DFT results

When Ta2NbW5 [No. 38] is calculated with r2SCAN, the density is 17.25 g/cm^3, the mean nearest-neighbour (NN) spacing is 2.772 angstrom, the unit cell dimension a is 6.418 angstrom, the cell length b is 6.415 angstrom and the length of lattice vector c is 12.85 angstrom.
We ran r2SCAN on CaMg2In2 [No. 139] (remark: elastically unstable) and found that its density is 3.98 g/cm^3.
When Ag2H6P2IBr [No. 6] is calculated with r2SCAN, the density is 3.656 g/cm^3, the mean nearest-neighbour (NN) spacing is 1.792 angstrom, the unit cell dimension a is 4.318 angstrom, the cell length b is 6.420 angstrom, the length of lattice vector c is 8.047 angstrom and the conventional-cell β is 92.80 deg.
When CuC4H4O4·H2O [No. 31] is calculated with r²SCAN+rVV10, the density is 2.35 g/cm^3, the formation energy with respect to competing phases is 114 meV per atom and the cohesive energy Ec is 4.70 eV/atom.
We ran r²SCAN+rVV10 on indium-germanium-tellurium glass (20 at.% In, 17 at.% Ge and 63 at.% Te) (remark: a learned potential made the glass) and found that its density is 5.65 g/cm^3.
When Ta3Mo3C [No. 11] (nonmagnetic calculation) is calculated with r2SCAN, the density is 13.09 g/cm^3, the cohesive energy Ec is 7.17 eV/atom and the DOS(EF) is 0.496 per eV per atom.
When α-BaZn2As2 [Pnma] is calculated with r²SCAN+rVV10, the density is 6.09 g/cm^3, the formation energy with respect to competing phases is -121 meV per atom and the cohesive energy Ec is 3.19 eV/atom.
We ran r²SCAN+rVV10 on CuCoCr2Te6 [Imma] and found that its density is 6.73 g/cm^3, its formation energy with respect to competing phases is 52 meV per atom, its cohesive energy Ec is 3.44 eV/atom and its DOS(EF) is 0.40 per eV per atom.
When ZrRuB [No. 51] is calculated with r2SCAN, the density is 8.48 g/cm^3, the formation energy with respect to competing phases is 46 meV per atom, the cohesive energy Ec is 6.82 eV/atom and the DOS(EF) is 0.25 per eV per atom.
When Hf2ZrSSe5 [No. 8] is calculated with HSE06+D3, the density is 6.399 g/cm^3, the mean nearest-neighbour (NN) spacing is 2.603 angstrom, the unit cell dimension a is 6.456 angstrom, the cell length b is 11.18 angstrom, the length of lattice vector c is 6.295 angstrom and the conventional-cell β is 90.06 deg.
We ran r²SCAN+U on TiGe2O4 [No. 135] and found that its density is 4.41 g/cm^3.
When chromium monosilicide [No. 198] is calculated with r2SCAN, the density is 5.39 g/cm^3, the formation energy with respect to competing phases is 70 meV per atom, the cohesive energy Ec is 4.25 eV/atom and the DOS(EF) is 0.39 per eV per atom. Experimentally, CrSi (P213) has a density of 5.38 g/cm³ (B20).
When HoNiGe [Pnma] is calculated with r2SCAN, the density is 9.49 g/cm^3, the formation energy with respect to competing phases is -42 meV per atom and the DOS(EF) is 0.53 per eV per atom.
We ran r2SCAN on Ba2CaSbO6 [No. 148] and found that its density is 5.78 g/cm^3.
When Sn-Ga-Zn-O glass (cation ratio Sn:Ga:Zn = 54:36:10) is calculated with r²SCAN+rVV10 (remark: a learned potential made the glass), the density is 6.118 g/cm^3, the Young's modulus is 131 GPa, the mean number of nearest neighbours around a cation is 5.33, the average bond length is 2.009 angstrom and the formation energy per atom is -1.82 eV/atom.
We ran HSE06 on iridium(IV) oxide [No. 136] and found that its density is 11.76 g/cm^3 and its formation energy with respect to competing phases is -333 meV per atom. When it is measured, the density is 11.7 g/cm³.
When AcPd2B [P6222] is calculated with r2SCAN, the density is 9.92 g/cm^3, the formation energy with respect to competing phases is 157 meV per atom, the cohesive energy Ec is 5.07 eV/atom and the DOS(EF) is 0.29 per eV per atom.
When Al-Hf-La-O glass (cation ratio Al:Hf:La = 40:38:22) is calculated with r²SCAN+rVV10 (remark: a learned potential made the glass), the density is 6.62 g/cm^3.
When TbMgB5O10 [No. 14] is calculated with r2SCAN, the density is 4.36 g/cm^3 and the formation energy with respect to competing phases is -11 meV per atom.
When B2 yttrium monoantimonide is calculated with r2SCAN, the density is 6.36 g/cm^3, the formation energy with respect to competing phases is 457 meV per atom and the DOS(EF) is 0.50 per eV per atom. Measurements on YSb (cubic, Fm-3m) find a density of 5.97 g/cm³.
We ran r2SCAN on V2Se3 [P-31c] and found that its density is 5.521 g/cm^3, its mean nearest-neighbour (NN) spacing is 2.505 angstrom, its unit cell dimension a is 6.345 angstrom, its length of lattice vector c is 11.69 angstrom and its average V-site bond length (6 nearest neighbors) is 2.562 angstrom.
We ran r²SCAN+U+rVV10 on CrSi2O5 [No. 12] and found that its density is 2.66 g/cm^3 and its formation energy with respect to competing phases is 86 meV per atom.
When Ca5Y3Se8 [No. 166] is calculated with r2SCAN, the density is 4.56 g/cm^3, the formation energy with respect to competing phases is 16 meV per atom, the cohesive energy Ec is 4.88 eV/atom and the DOS(EF) is 0.34 per eV per atom.
When Si-Al-Li-O glass (cation ratio Si:Al:Li = 59:33:8) is calculated with r²SCAN+rVV10 (remark: a learned potential made the glass; the cells have voids), the density is 2.45 g/cm^3.